First-principles data

[r2SCAN] YThPd2 [Amm2]: cell volume V = 187.4 Å³, number of atoms in the cell = 8, volume per atom = 23.43 Å³
[r2SCAN] niobium oxyphosphate [P-1]: cell volume = 183.8 Å³, number of atoms in the cell = 14, volume per atom = 13.13 Å³
[r2SCAN] Sr3Cu3Ga [C2/m]: unit cell volume = 738.1 Å³, number of atoms in the cell = 28
[SevenNet-0 (machine-learned potential)] SbAgF4 [R-3m]: unit cell volume (hexagonal axes) = 281.9 Å³, number of formula units Z = 3, volume per atom = 15.66 Å³
[LAK] ICl [P21/c]: cell volume (16 atoms) = 570.6 Å³, volume per atom = 35.66 Å³
[r²SCANh] palladium metaarsenate [P-31m]: unit cell volume (Z = 1) = 94.23 Å³, volume per atom = 10.47 Å³
[rVV10] LiO8 [P-1]: volume of the unit cell (Z = 1) = 92.52 Å³, volume per atom = 10.28 Å³
[PBEsol] MgHfN2 [R-3m]: unit-cell volume (hexagonal axes) = 132.5 Å³, number of formula units Z = 3
[PET-MAD-S 1.6 (machine-learned potential)] CuAl5 [I4/mcm]: volume of the conventional unit cell = 382.7 Å³, number of formula units Z = 4, volume per atom = 15.95 Å³
[PET-OMat-S (machine-learned potential)] L12-ordered Au3Cu: unit cell volume = 65.91 Å³, number of atoms in the cell = 4, volume per atom = 16.48 Å³
[r2SCAN] Hf12Ti35Si [Amm2]: cell volume V (96 atoms) = 1769 Å³, volume per atom = 18.43 Å³
[LDA] YGa3N4 [Pm-3m]: unit cell volume = 86.94 Å³, number of atoms in the cell = 8